* ZrSn$_3$S$_5$BrTe$_2$ (P1, #1), middle pair: r2SCAN shortest Br–Br distance 6.419 Å